Calculated properties

YB (Pnma) by r2SCAN -> energy above the convex hull 52 meV per atom, E_coh 5.58 eV per atom, DOS(EF) 0.24 per eV per atom, band value of the electronic specific heat coefficient 1.12 mJ/(mol K²), density 4.52 g/cm3